r²SCAN gives BaRuO3 [P21/m] a G_VRH of 60.27 GPa, an E_Hill of 156.6 GPa, a ν (Hill average) of 0.299, a polycrystalline longitudinal sound velocity of 5.548 km/s and a transverse acoustic velocity vT in polycrystalline form of 2.971 km/s.